Calculated properties

Compound	Symmetry	Method	Result
La3Al intermetallic	No. 62	GGA-PBE	unit cell volume (16 atoms) 508.6 Å³
CsBrCl2	P63/mmc	GGA-PBEsol	unit cell volume (Z = 2) 394.2 Å³